First-principles data

Within r2SCAN, PdCu3Zn6 (space group No. 11) is found to have a plasma frequency ω_p of 7.36 eV, an rms electron group velocity at E_F of 10.3 ×10⁵ m/s, a λ × ρ_0 of 9.73 ×10⁻¹⁶ Ω m², a smallest principal plasma frequency of 6.58 eV, a largest principal plasma frequency of 7.75 eV and a ρλ product along the best axis of 8.94 ×10⁻¹⁶ Ω m².

Y5Mg4Zr (space group No. 123) was studied in r2SCAN, where its (ρλ)_max (worst transport axis) equals 31.3 ×10⁻¹⁶ Ω m² and its degree of spin polarization of the current equals -11 %.

Within r2SCAN, Gd3YAl4O12 (space group No. 6) is found to have a V_zz(Y) of -6.75 ×10²¹ V/m² and an asymmetry parameter η of the Y EFG tensor of 0.30.

CaMg2Ga2 (space group C2/m) was studied in r2SCAN, where its bare Drude plasma energy equals 4.73 eV, its smallest eigenvalue of the unscreened plasma frequency tensor equals 4.59 eV, its lowest volume plasmon energy E_p equals 12.04 eV, its α_s (opaque sample) equals 41 %, its daylight transmittance of a 10 nm film equals 18 % and its energy width ΔE of the hyperbolic window equals 0.00 eV.

Within r²SCAN+rVV10, an orthorhombic PtGe(001)/orthorhombic SrBi2Ta2O9(100) junction is found to have a minimum interfacial distance of 1.88 Å and an interfacial dipole shift of -0.28 eV.

ZnMnGa4Se8 (space group No. 81) was studied in r²SCAN+rVV10, where its net magnetic moment μ equals 0.00 Bohr magnetons per atom.

Ca4CoHf5Ti5SbO28 (space group No. 1) was studied in r²SCAN+rVV10, where its enthalpy of formation equals -3.34 eV per atom.

Er3Pt (space group No. 62) was studied in r2SCAN, where its Er 5d PDOS at E_F (states/eV/Er atom) equals 0.96 and its Pt 5d PDOS at E_F (states/eV/Pt atom) equals 0.14.

N-type conduction in Ag2SnTe2Se (space group No. 36) was studied in r²SCAN + SOC (remark: The undoped crystal's own electrons and holes change the coefficient by 10 μV/K or more up to 10¹⁸ per cm³ at 300 K, up to 10¹⁹ at 600 K and up to 10¹⁹ at 900 K, and the second set's often at heavier doping and lower temperature too. Those values hang on the gap, and on giving electrons and holes the same relaxation time. r2SCAN usually makes a gap too narrow. HSE06 gives these bands a gap of 0.37 eV), where its 600 K Seebeck coefficient when doped to 1e+18 carriers per cubic centimeter equals -104 μV/K, its 600 K Seebeck coefficient when doped to 1e+19 carriers per cubic centimeter equals -119 μV/K and its 600 K Seebeck coefficient when doped to 1e+20 carriers per cubic centimeter equals -108 μV/K.

BaSr2H6 (space group No. 71) was studied in r²SCAN + SOC, where its spin splitting ΔE_VB equals 0.00 meV, its valence-band spin-splitting coefficient α equals 0.00 eV Å, its conduction-band spin splitting Δ_c equals 0.00 meV and its spin-splitting coefficient α for conduction electrons equals 0.00 eV Å.

Within r²SCAN + SOC, n-type conduction in Sc2GaF9 (space group No. 164) (remark: The electrons are so heavy that they may hop rather than move in bands, which the calculation assumes) is found to have a largest ratio of power factor to scattering time at room temperature of 27 ×10¹⁰ W/(m K² s), a largest ratio of power factor to scattering time at 600 K of 34 ×10¹⁰ W/(m K² s) and a largest ratio of power factor to scattering time at 900 K of 35 ×10¹⁰ W/(m K² s).

Ti2FeCoRh2Al2 (space group No. 115) was studied in r2SCAN, where its enthalpy of formation equals -0.79 eV per atom.